First-principles data

Crystal & Symmetry & Theory & Result \\
\hline
orthorhombic GeSi2 & Imm2, no. 44 & DFT (LDA) & unit cell volume 242.8 Å³; number of formula units Z 4; volume per atom 20.24 Å³ \\
P2S3 & Pnn2 & r2SCAN+rVV10 & unit-cell volume 458.0 Å³; number of formula units Z 4 \\